First-principles data

When HfSSe5Ti2 [P3m1, trigonal] is calculated with r²SCAN+rVV10, the cell volume V (Z = 1) is 204.1 Å³ and the volume per atom is 22.68 Å³. We ran r2SCAN on O2Sc2Te [I4/mmm, tetragonal] and found that its volume of the unit cell (Z = 2) is 162.3 Å³. We ran rev-vdW-DF2 on Se4TiW [P-6m2, hexagonal] and found that its unit-cell volume (6 atoms) is 127.3 Å³. When NiPd5 [P-62m, hexagonal] is calculated with SevenNet-l3i5 (machine-learned potential), the volume of the conventional unit cell (Z = 1) is 88.63 Å³. We ran r2SCAN on Ca2Ni3 [P4_332, cubic] and found that its unit cell volume (Z = 4) is 369.2 Å³ and its volume per atom is 18.46 Å³. When Cu2IrO5 [P-3m1, trigonal] is calculated with r2SCAN, the unit cell volume is 87.20 Å³ and the number of formula units Z is 1. We ran PBE on BiSbSnTe4 [I-4m2, tetragonal] and found that its conventional cell volume (Z = 2) is 488.9 Å³ and its volume per atom is 34.92 Å³. When N3Na [C2/m, monoclinic] is calculated with vdW-DF-C09, the unit cell volume is 110.2 Å³, the number of atoms in the cell is 8 and the volume per atom is 13.78 Å³. We ran PET-OMAD-S (machine-learned potential) on Zr6GeSi [P-6m2] and found that its unit-cell volume is 156.1 Å³, its number of atoms in the cell is 8 and its volume per atom is 19.51 Å³. When Au2In2SbSn [P-4m2, tetragonal] is calculated with PBEsol, the conventional cell volume (6 atoms) is 146.3 Å³. We ran PET-OMAD-S (machine-learned potential) on Ge4Pd5Pt3Si4 [Cm, monoclinic] and found that its conventional cell volume (Z = 2) is 489.9 Å³. We ran HSEsol on AlNiPt2 [P4/mmm, tetragonal] and found that its conventional cell volume is 53.25 Å³ and its number of formula units Z is 1. When CaAl2Se4 [I422] is calculated with r²SCAN+rVV10, the cell volume is 348.3 Å³ and the number of atoms in the cell is 14. When AgCuSnTe4Zn [I-4, tetragonal] is calculated with r2SCAN, the unit cell volume (16 atoms) is 485.9 Å³. When HfI6K2 [R-3, rhombohedral] is calculated with vdW-DF, the volume of the conventional unit cell (hexagonal axes) is 1222 Å³, the number of formula units Z is 3 and the volume per atom is 45.25 Å³. We ran PET-OMat-S (machine-learned potential) on Mn3Pt [P63/mmc] and found that its volume of the conventional unit cell (Z = 2) is 97.07 Å³. When C7H2Ag2O6 [C2/c, monoclinic] is calculated with r²SCAN+rVV10, the volume of the unit cell is 712.0 Å³ and the number of atoms in the cell is 68. When TaMoS3Se [P3m1] is calculated with r²SCAN+D3(BJ), the unit cell volume (6 atoms) is 116.0 Å³. We ran PET-OMat-S (machine-learned potential) on ordered BaHf0.5Zr0.5O3 [Fm-3m, cubic] and found that its volume of the unit cell is 600.3 Å³ and its number of atoms in the cell is 40. We ran r²SCAN+rVV10 on In2SbTe2 [P-3m1] and found that its volume of the conventional unit cell is 151.2 Å³, its number of atoms in the cell is 5 and its volume per atom is 30.25 Å³. When ordered BiSb1.5P1.5 [P-1, triclinic] is calculated with r²SCAN+rVV10, the volume of the conventional unit cell (64 atoms) is 1809 Å³. We ran r²SCAN+rVV10 on F7GaLi4 [P-1, triclinic] and found that its unit cell volume (Z = 1) is 118.9 Å³. We ran SevenNet-l3i5 (machine-learned potential) on Al2Cu2GeO6 [C2/m, monoclinic] and found that its unit cell volume is 250.1 Å³ and its number of atoms in the cell is 22. We ran LDA on Rb2TiF4Cl2 [C2/m] and found that its unit cell volume is 338.9 Å³ and its number of formula units Z is 2. We ran PBEsol on F6KTa [Fm-3m, cubic] and found that its volume of the unit cell (Z = 4) is 749.6 Å³. When FeV2Zn5 [C222, orthorhombic] is calculated with r2SCAN (remark: doubtful: two programs disagree under PBEsol), the cell volume is 214.7 Å³ and the number of formula units Z is 2. We ran PBEsol on MnIrPt4Al2 [R-3m] and found that its unit cell volume (hexagonal axes, 24 atoms) is 348.6 Å³. We ran PBE+U on double perovskite Ba2NiO6W and found that its unit cell volume (Z = 4) is 545.2 Å³. When CO [Pnma, orthorhombic] is calculated with r²SCAN+rVV10, the unit cell volume is 159.8 Å³, the number of atoms in the cell is 8 and the volume per atom is 19.98 Å³. We ran PBEsol on AgBiP2Se6 [R-3] and found that its conventional cell volume (hexagonal axes, 60 atoms) is 1508 Å³. When Co6NiPdSi8 [R3] is calculated with PET-OMat-S (machine-learned potential), the volume of the unit cell (hexagonal axes, 48 atoms) is 543.0 Å³ and the volume per atom is 11.31 Å³. When CoNiSi2 [Pmn2_1, orthorhombic] is calculated with PBEsol, the conventional cell volume is 92.70 Å³, the number of atoms in the cell is 8 and the volume per atom is 11.59 Å³.